First-principles data

trigonal MgBe2N2 (0001) with a cubic InAs (111)A overlayer; r2SCAN+rVV10; work of separation: 0.51 J m-2; smallest cross-interface atomic separation: 2.73 Å; dipole-induced potential shift at the interface: 0.73 eV
Mn6O11Sr [#36]; r2SCAN+U; computed direct band gap: 0.63 eV
FeMn2Ni [#99]; r2SCAN meta-GGA; Mn 3d orbital occupancy per atom: 5.7; occupied Mn 3d band center relative to the Fermi level: -2.95 eV; Fe 3d orbital occupancy per atom: 6.7; occupied Fe 3d band center relative to the Fermi level: -3.22 eV; Ni 3d orbital occupancy per atom: 8.8; occupied Ni 3d band center relative to the Fermi level: -2.85 eV
AlBe9Fe6Nb3Sc5 [#160]; r2SCAN meta-GGA; site magnetic moment (max.): 2.33 μB; magnetization: 0.28 T; magnitude of the spin polarisation P at the Fermi energy: 17 %; energy gain of the FM state over the most stable alternative spin configuration: 10 meV per magnetic atom
Cr3Ge [Pm-3n]; r2SCAN meta-GGA; upper limit of the phonon spectrum: 302 cm-1; average phonon frequency: 214 cm-1; ΘD from the first moment of the phonon DOS: 411 K; widest gap in the phonon density of states: 0 cm-1; energy of zero-point lattice vibrations: 39.9 meV/atom; constant-volume specific heat (Cv, 298 K): 0.398 J/g·K
schafarzikite-type MgO4Sb2, small electron polaron; r2SCAN meta-GGA (remark: no self-trapped carrier was found); self-trapping energy: 0.00 eV
HfN8Ti5Zr2 [#160], O(N) (site 6 of 8), 4.17% O; HSE06 hybrid DFT; density of states N(E) averaged over approximately EF ± 0.4 eV: 0.306 states/eV per atom
LuN7Si4Sr [#186]; r2SCAN meta-GGA; distance to the convex hull: 0.0 meV/atom; cohesive energy: 5.98 eV per atom; density: 5.22 g/cm³
Ag2SiTe3 [#36]; HSE06 with spin–orbit coupling; intrinsic conductivity normalised by the relaxation time τ at 600 K: 7.1e-05 ×10¹⁸ per Ω m s; intrinsic conductivity normalised by the relaxation time τ at 900 K: 0.0058 ×10¹⁸ per Ω m s
GaNb2Rh [#47]; r2SCAN meta-GGA; dNN(Nb–Nb): 2.69 Å; first-neighbor distance r(Rh–Ga): 2.73 Å
GeLi2MgS4 [#121]; HSE06 hybrid DFT; computed minimum vertical band gap: 3.868 eV
CsNpRbS3 [#15]; r2SCAN+rVV10; net magnetic moment μ: 0.50 μ_B/atom